According to hybrid DFT (HSE06), TiO(SeO3) (space group C2/m) has a calculated bandgap of 3.6 eV. According to hybrid DFT (HSE06), tetragonal Mg2BeN2 (space group I4/mmm) has a calculated bandgap of 2.0 eV. According to LAK, rhombohedral GaAlAsSb (space group R3m) has a calculated bandgap of 0.4 eV. At the r2SCANh level, Pb3STeSe (space group C2/m) (+2.4% biaxial strain in the (100) plane) shows a calculated bandgap of 0.9 eV. At the DFT (PBEsol) level, rhombohedral In3Ga2P3Sb2 (space group R3m) shows a calculated bandgap of 0.0 eV. At the hybrid DFT (HSE06) level, hexagonal TiW2CrN4 (space group P-6m2) shows a calculated bandgap of 0.0 eV. Measurements on AgInS2 (I-42d) find a band gap of 1.87 eV (chalcopyrite, 300 K). At the r2SCANh level, chalcopyrite AIS shows a calculated bandgap of 1.5 eV. According to hybrid DFT (HSE06), rhombohedral Tl2MgCr3F12 (space group R-3m) has a calculated bandgap of 0.0 eV. At the DFT (LDA) level, tetragonal Zr4PtAg (space group P4/mmm) shows a calculated bandgap of 0.0 eV. At the r2SCAN+U level, orthorhombic Cu2MnO4 (space group Fdd2) shows a calculated bandgap of 0.2 eV. According to hybrid DFT (HSE06), monoclinic Ca2SiSe4 (space group P21/m) has a calculated bandgap of 2.8 eV. According to DFT (r2SCAN), monoclinic magnesium diphosphate (space group P21/c) has a calculated bandgap of 6.5 eV. At the DFT (r2SCAN) level, hexagonal Hf3CoCu2Al3 (space group P-62m) shows a calculated bandgap of 0.0 eV. At the hybrid DFT (HSE06) level, orthorhombic Li2ZnPtTi2O8 (space group P212121) shows a calculated bandgap of 4.0 eV. According to hybrid DFT (HSE06), triclinic RbTlFe2Br8 (space group P-1) has a calculated bandgap of 3.0 eV. According to hybrid DFT (HSE06), RuSbAs (space group P2/m) has a calculated bandgap of 0.3 eV.